Computed values

## Pr2OS2 in #14
r²SCAN+rVV10 results
energy of formation: -2.90 eV per atom

## SbB2O4F in P32, at 600 K
r2SCAN results
frequency below which heat is carried (50%): 55 cm-1
frequency below which heat is carried (90%): 505 cm-1

## RuPSe in P21/c
r2SCAN results
highest phonon frequency: 413 cm-1
highest longitudinal phonon frequency at gamma: 411 cm-1
mean phonon frequency: 253 cm-1
Debye temperature of the mean phonon frequency: 486 K
widest phonon gap: 13 cm-1
zero point energy: 47.1 meV/atom

## CdNiO2 in #166
r²SCAN+U results
energy above competing phases: 68 meV/atom